Calculated properties

| crystal | space group | theory | result |
|---|---|---|---|
| monoclinic Nb<sub>2</sub>NiSb | No. 11 | DFT (PBEsol) | volume of the conventional unit cell 135.3 Å³; number of atoms in the cell 8 |
| La3GeSe2 | C2/m | PET-OMAD-S (machine-learned potential) | conventional cell volume 341.3 Å³; number of atoms in the cell 12 |